DFT results

Within HSE06 + SOC, hole transport in Sr3GeO (#74) is found to have a maximum PF/τ at 300 K of 5.2 ×10¹⁰ W/(m K² s), a maximum PF/τ at 600 K of 17 ×10¹⁰ W/(m K² s) and a maximum PF/τ at 900 K of 31 ×10¹⁰ W/(m K² s).
Within GLLB-SC, ordered Cd0.25Hg0.25Zn0.5Te (#6) (+1.2% biaxial strain in the (001) plane) is found to have a hole conductivity effective mass (directional harmonic mean) of 0.149 m_0.